Au3ScO6 in P-1, Cr on Sc's site / r2SCAN with HSE06 band edges / charge-state transition level (+1/0) referenced to the VBM 0.90 eV / charge-state transition level (+1/0) under the CBM 1.64 eV
Ti3CuO in #63 / DFT-r2SCAN / free-carrier plasma frequency 2.82 eV / Fermi-surface rms average of vF 2.29 ×10⁵ m/s / bulk resistivity × electron mean free path 15.7 ×10⁻¹⁶ Ω m² / minimum plasma energy ħω_p 1.70 eV / largest principal plasma frequency 3.94 eV / best-axis ρλ 8.87 ×10⁻¹⁶ Ω m²